Ta2Mo3N5 (space group P-6m2) by AM05 → volume of the unit cell (10 atoms) 101.5 Å³
tetragonal Sn4BiTe3 (space group I4/mmm, #139) by r²SCAN+rVV10 → volume of the unit cell 501.4 Å³, number of formula units Z 2
monoclinic wolframite scandium orthoniobate by PET-OMAD-S (machine-learned potential) → volume of the unit cell (Z = 2) 138.1 Å³
rhombohedral As2SSe2 (space group R-3m, #166) by r²SCAN+D3(BJ) → volume of the unit cell (hexagonal axes) 329.4 Å³, number of atoms in the cell 15
monoclinic Al11CuLa (space group C2/m, #12) by r2SCAN meta-GGA → volume of the unit cell (Z = 2) 448.0 Å³, volume per atom 17.23 Å³
rhombohedral cadmium(II) sulfide (CdS) (space group R3m, #160) by r²SCAN+rVV10 → volume of the unit cell (hexagonal axes) 751.2 Å³, number of atoms in the cell 30
PbCdSe2 (space group P4/mmm) by LAK → volume of the unit cell (4 atoms) 112.0 Å³
orthorhombic BiIn3Pd2 (space group Fmm2, #42) by GGA-PBEsol → volume of the unit cell (24 atoms) 498.5 Å³